Simulation summary

B₂As [C2/m, No. 12] by HSE06+D3 → position of the strongest Raman peak above 50 cm⁻¹ (HSE06) 233 cm⁻¹, Raman scattering efficiency of the strongest peak above 50 cm⁻¹ (HSE06) 15435.8 10⁻⁹ per cm and steradian, HSE06 Raman efficiency summed over all non-longitudinal modes above 50 cm⁻¹ 26917.7 10⁻⁹ per cm and steradian, fraction of the total integrated Raman intensity in the strongest peak (HSE06) 57 %, HSE06 maximum zone-center phonon frequency without the non-analytical term correction 1147 cm⁻¹